Computed values

Formula & Symmetry & System & Functional & Remark & Result \\
\hline
pyrite-type magnesium ditelluride & - & - & r2SCAN+rVV10 with HSE06 band edges & - & p-type pinning energy E$_{pin}$(p) − E$_{VBM}$ -0.12 eV; n-type pinning energy below the conduction band minimum 0.42 eV \\
InGa$_2$Sb$_3$ & Cc, monoclinic & v$_{Ga}$, Wyckoff position 4a (0.5, 0.25, 1.0) & r2SCAN+rVV10 with HSE06 band edges & further charges may be stable & transition level (0/3-) above E$_v$ 0.17 eV; transition level (0/3-) below E$_c$ 0.47 eV \\
V$_6$AlGa & Pm$\bar{3}$, cubic & 1/1 SL & PBEsol+DMFT & - & calculated E$_{gap}$ 0.00 eV \\
langasite-type barium niobium gallium silicate & - & T = 300 K & r²SCAN & - & intragrain lattice thermal conductivity along a for a grain size of 100 nm 1.7 W m⁻¹ K⁻¹; κ$_L$ ∥ b (within one 100 nm grain) 1.7 W m⁻¹ K⁻¹; phonon thermal conductivity in the c direction inside one 100 nm grain 2.6 W m⁻¹ K⁻¹ \\
LaPt$_2$(100) (Fd$\bar{3}$m) on top of GeS(001) (Pnma) & - & - & r2SCAN+rVV10 & this method failed a lab check: work of separation & work of separation W$_{sep}$ 2.07 J/m2 \\
SiS$_2$(010) (Ibam)/InGaN$_2$(100) (Pmc2$_1$) [wurtzite (11-20)] interface & - & - & r2SCAN+rVV10 with HSE06 band edges & - & band offset VBM(SiS$_2$) − VBM(InGaN$_2$) -1.21 eV; band offset CBM(SiS$_2$) − CBM(InGaN$_2$) 1.07 eV \\
CrNpCl$_6$ & C2/m, monoclinic & - & r2SCAN+U+rVV10 & - & energy above the convex hull 107 meV atom⁻¹; mass per unit volume 4.07 g/cm3; formation energy with SOC -1.805 eV/atom \\
Ca$_2$Ti$_6$O$_{11}$N$_2$ & Cm, monoclinic & - & r²SCAN & - & B$_0$ 135 GPa \\
VSnS2Se2 & P-3m1 & - & HSE & doubtful: it includes the strain energy of another functional's geometry & ΔE$_f$ -0.62 eV/atom \\
sodium polonide (Na$_2$Po) & Fm$\bar{3}$m, cubic & - & r2SCAN+rVV10 shifted to the HSE06 gap & - & coefficient of direct absorption for 589 nm light 2.8 per μm; ideal solar cell efficiency for a 0.5 μm thick absorber with direct absorption only 22.1 % \\
Sr$_3$Si$_2$B$_6$O$_{16}$ & P$\bar{1}$, triclinic & - & r²SCAN & - & m$_e$* 0.54 m0 \\
Ni$_3$Cr$_2$Te$_4$ & P4$_2$/m, tetragonal & - & r²SCAN & - & modulus of elasticity in shear 19 GPa; modulus of elasticity 52 GPa \\